DFT results

Task: estimate the PET-MAD-S 1.6 (machine-learned potential) result for orthorhombic indium gallium antimonide InGaSb2 [Pmn21].
Answer: cell volume V 255.3 Å³ and number of formula units Z 2

Q: What does DFT (PBEsol) give for monoclinic cadmium magnesium zinc oxide CdMg2ZnO4 [Pm]?
A: The cell volume V is 103.0 Å³ and the number of formula units Z is 1.

Q: What does r2SCAN meta-GGA give for rhombohedral Mg6SeTe5 [R3]?
A: The cell volume V (hexagonal axes) is 1167 Å³ and the number of formula units Z is 3.

Task: estimate the PET-MAD-S 1.6 (machine-learned potential) result for cubic titanium carbide.
Answer: cell volume V (8 atoms) 82.04 Å³

Q: What does SCAN+rVV10 give for cubic intermetallic Nb3Mo5 [Im-3m]?
A: The cell volume V is 259.6 Å³, the number of formula units Z is 2 and the volume per atom is 16.23 Å³.

Task: estimate the DFT-LDA result for rhombohedral potassium rhodium fluoride KRhF6 [R-3].
Answer: cell volume V (hexagonal axes, 24 atoms) 303.2 Å³

Task: estimate the HSE06+D3 result for monoclinic manganese titanium telluride MnTiTe2 [P21/c].
Answer: cell volume V 391.8 Å³, number of atoms in the cell 16 and volume per atom 24.49 Å³

Q: What does r2SCAN+D4 give for triclinic C7H6N4Se [P-1]?
A: The cell volume V (36 atoms) is 396.2 Å³.

Q: What does PET-OMat-S (machine-learned potential) give for tetragonal intermetallic Zr2Fe [I4/mcm]?
A: The cell volume V (Z = 4) is 224.8 Å³.

Q: What does DFT (PBEsol) give for tetragonal PdHfSiP [P4/nmm]?
A: The cell volume V is 123.7 Å³ and the number of atoms in the cell is 8.

Q: What does r2SCAN+U give for monoclinic manganese scandium titanium oxide MnScTiO4 [C2/m]?
A: The cell volume V (Z = 4) is 335.2 Å³.

Task: estimate the rev-vdW-DF2 result for tetragonal intermetallic Ti3Cu [I4/mmm].
Answer: cell volume V 122.3 Å³, number of atoms in the cell 8 and volume per atom 15.29 Å³

Q: What does r2SCAN+SOC give for ZrMoCN [P-6]?
A: The cell volume V is 146.0 Å³ and the number of formula units Z is 3.

Task: estimate the r2SCAN meta-GGA result for hexagonal SrO (strontium oxide) [P6222].
Answer: cell volume V (6 atoms) 113.0 Å³ and volume per atom 18.83 Å³

Task: estimate the DFT-LDA result for MgAgAs-type SnAuSc.
Answer: cell volume V (12 atoms) 256.9 Å³

Task: estimate the r2SCAN+D3(BJ) result for rhombohedral Sb2S2Se [R-3m].
Answer: cell volume V (hexagonal axes, 15 atoms) 378.0 Å³